Simulation summary

Crystal	Space group	Method	Formation energy [eV/atom]
Ca₂Cu₅Zn₅	Pmmm	DFT (r2SCAN)	-0.21